DFT results

When electrons in Sc4OsCl4 (space group C2/c) is calculated with r²SCAN+SOC (remark: The undoped crystal's own electrons and holes change the coefficient by 10 μV/K or more up to 10¹⁹ per cm³ at 600 K and up to 10²⁰ at 900 K, and the second set's often at heavier doping and lower temperature too. Those values, of which some even have their sign reversed, hang on the gap, and on giving electrons and holes the same relaxation time. r2SCAN usually makes a gap too narrow. HSE06 gives these bands a gap of 1.30 eV; The electrons are so heavy that they may hop rather than move in bands, which the calculation assumes), the Seebeck coefficient at 600 K (doping 1e+19 per cm³) is -574 μV/K, the Seebeck coefficient at 600 K (doping 1e+20 per cm³) is -398 μV/K and the Seebeck coefficient at 600 K (doping 1e+21 per cm³) is -202 μV/K.
We ran r²SCAN+SOC on electrons in B2 RhAl (space group Pm-3m) (remark: The undoped crystal's own electrons and holes change the coefficient by 10 μV/K or more up to 10²¹ per cm³ at 300 K, up to 10²¹ at 600 K and up to 10²¹ at 900 K, and the second set's often at heavier doping and lower temperature too. Those values hang on the overlap, and on giving electrons and holes the same relaxation time. HSE06 gives these bands no gap) and found that its Seebeck coefficient at 600 K (doping 1e+18 per cm³) is -8 μV/K, its Seebeck coefficient at 600 K (doping 1e+19 per cm³) is -8 μV/K, its Seebeck coefficient at 600 K (doping 1e+20 per cm³) is -8 μV/K and its Seebeck coefficient at 600 K (doping 1e+21 per cm³) is -10 μV/K.